compound, space group, method, result
tetragonal HfZrGe2O8, "I-4, no. 82", MACE-MPA-0 (machine-learned potential), conventional cell volume (24 atoms) 257.2 Å³; volume per atom 10.71 Å³
cubic MoPbO4, "P213, no. 198", DFT-HSE06, conventional cell volume 422.0 Å³; number of formula units Z 4
GaAl5Sb5As, Cm, PET-OMAD-S (machine-learned potential), conventional cell volume 670.2 Å³; number of atoms in the cell 24; volume per atom 27.93 Å³
orthorhombic Tb3MgCd2, "Cmmm, no. 65", DFT-r2SCAN, conventional cell volume (12 atoms) 317.8 Å³; volume per atom 26.48 Å³
tetragonal K2OsO2Cl4, "I4/mmm, no. 139", MS0, conventional cell volume 433.7 Å³; number of atoms in the cell 18
tetragonal trisodium phosphate, "I-42m, no. 121", DFT-r2SCAN, conventional cell volume 202.7 Å³; number of formula units Z 2
cubic In3TaSe4, "I-43m, no. 217", r2SCAN+rVV10, conventional cell volume 472.6 Å³; number of formula units Z 2; volume per atom 29.54 Å³
rhombohedral ScSbPo3, "R3m, no. 160", HSE06+D3, "conventional cell volume (hexagonal axes, Z = 3) 465.2 Å³"
tetragonal TaV2C, "I4/mmm, no. 139", DFT-r2SCAN, conventional cell volume 100.3 Å³; number of formula units Z 2; volume per atom 12.54 Å³
monoclinic NbMnGe4, "C2/m, no. 12", MACE-MPA-0 (machine-learned potential), conventional cell volume 190.7 Å³; number of formula units Z 2
monoclinic Li2H4TeO6, "C2/c, no. 15", r2SCAN+rVV10, conventional cell volume 428.0 Å³; number of formula units Z 4
triclinic Li6V2O7, "P-1, no. 2", r2SCAN+rVV10, conventional cell volume 131.8 Å³; number of formula units Z 1; volume per atom 8.790 Å³
HfTiN, Pmn21, DFT-PBE, conventional cell volume (Z = 2) 84.29 Å³; volume per atom 14.05 Å³
rhombohedral In2Al3AsP4, "R3m, no. 160", DFT-PBEsol, conventional cell volume (hexagonal axes) 684.0 Å³; number of atoms in the cell 30
tetragonal TiTaAu, "P4/nmm, no. 129", DFT-r2SCAN, conventional cell volume (Z = 2) 103.4 Å³
NaAgSe, P4/nmm, DFT-PBEsol, conventional cell volume 136.5 Å³; number of formula units Z 2; volume per atom 22.76 Å³